{"compound": "Ga₂AlPAs₂", "space_group": "Cm", "method": "r2SCAN", "volume [Å³/atom]": 22}
{"compound": "Sr₃Sn₄Bi", "space_group": "I4/mcm", "method": "r²SCAN+rVV10", "volume [Å³/atom]": 32}
{"compound": "Ta₅S₈", "space_group": "C2/m", "system": "at 3 GPa", "method": "r²SCAN+D3(BJ)", "volume [Å³/atom]": 17}
{"compound": "Zn₂GeSiAs₄", "space_group": "I4̄", "method": "HSE06", "volume [Å³/atom]": 22}
{"compound": "VCuGaAl", "space_group": "Pmmm", "method": "r2SCAN", "volume [Å³/atom]": 13}
{"compound": "Co₂NiCu₅", "space_group": "C2/m", "method": "PBEsol", "volume [Å³/atom]": 11}
{"compound": "Sc₄GaTe₃", "space_group": "P2/c", "method": "r²SCAN+rVV10", "volume [Å³/atom]": 24}
{"compound": "SrGeN₂", "space_group": "Pbca", "method": "r2SCAN", "volume [Å³/atom]": 14}
{"compound": "Pt₅Cd₃", "space_group": "P4/mmm", "method": "r2SCAN", "volume [Å³/atom]": 17}
{"compound": "V₃Al", "space_group": "Cmcm", "method": "PET-OMAD-S (machine-learned potential)", "volume [Å³/atom]": 13}
{"compound": "CdInPuCl₆", "space_group": "P3̄1c", "method": "r²SCAN+rVV10", "volume [Å³/atom]": 31}
{"compound": "La₃Ge", "space_group": "I4/mmm", "method": "PBEsol", "volume [Å³/atom]": 28}
{"compound": "NaAg₃Ni₂O₆", "space_group": "R3̄c", "method": "r2SCAN", "volume [Å³/atom]": 11}
{"compound": "VFe₄AlSi₂", "space_group": "R3m", "system": "R3m order with 50% unlike pairs", "method": "MACE-MPA-0 (machine-learned potential)", "volume [Å³/atom]": 11}
{"compound": "InPuSn₂Br₈", "space_group": "P2/m", "method": "r²SCAN+rVV10", "volume [Å³/atom]": 36}
{"compound": "DyPd₂P₂", "space_group": "I4/mmm", "method": "r2SCAN", "volume [Å³/atom]": 16}
{"compound": "NbIn", "space_group": "I4/mmm", "method": "r²SCAN+rVV10", "volume [Å³/atom]": 21}
{"compound": "Pd6PtCu", "space_group": "Fm-3m", "method": "r2SCAN", "volume [Å³/atom]": 15}
{"compound": "CuCd₂GaS₄", "space_group": "I4̄", "method": "HSE06", "volume [Å³/atom]": 22}
{"compound": "La3TeS2", "space_group": "P-3m1", "method": "r2SCAN", "volume [Å³/atom]": 28}
{"compound": "ScHf₃(CN₂)₃N₃", "space_group": "P2₁", "method": "r²SCAN+rVV10", "volume [Å³/atom]": 13}
{"compound": "InTa₃N₆", "space_group": "Cmcm", "method": "r2SCAN", "volume [Å³/atom]": 13}
{"compound": "BiScO₄", "space_group": "Cmmm", "method": "r²SCAN+rVV10", "volume [Å³/atom]": 13}
{"compound": "RbBaSb", "space_group": "P6₃/mmc", "method": "r²SCAN+rVV10", "volume [Å³/atom]": 40}